First-principles data

Formula; Space group; Functional; Result
HfN2Ti; R-3m; r2SCAN; "dimensionless electron–phonon coupling (EPC) strength λ 0.79; Σλ_ν/λ for the three lowest phonon branches (ν = 1–3) 38 %; SC transition temperature (Tc) 11 K; anisotropic Tc 11 K; superconducting transition temperature from the McMillan formula 12 K; Allen–Dynes Tc 12 K"
Au6In; R-3; r2SCAN; "Au 5d orbital occupancy per atom 9.7; DOS-weighted average of E − EF over occupied Au 5d states -4.42 eV; In 5s orbital occupancy per atom 1.2; DOS-weighted average of E − EF over occupied In 5s states -6.20 eV; In 5p orbital occupancy per atom 2.4; DOS-weighted average of E − EF over occupied In 5p states -4.36 eV"